Simulation summary

PBE+D3(BJ) run on bismuth tellurium iodide (P2_1/c) finished: ⟨dNN⟩ (Bi site, 4-fold coordination) = 3.091 Å